c-BP | r2SCAN+D3(BJ) | volume of the conventional unit cell: 91.94 Å³ | number of formula units Z: 4
Al₈SiCN₄S₂ [Amm2, No. 38] | r2SCAN | volume of the conventional unit cell (Z = 2): 440.4 Å³
Cd₄ZnS₂Te₃ [R3m, No. 160] | Stillinger-Weber (force field) | volume of the conventional unit cell (hexagonal axes): 869.3 Å³ | number of formula units Z: 3
Mg₂SnGeO₆ [R3, No. 146] | MACE-MPA-0 (machine-learned potential) | volume of the conventional unit cell (hexagonal axes): 320.6 Å³ | number of atoms in the cell: 30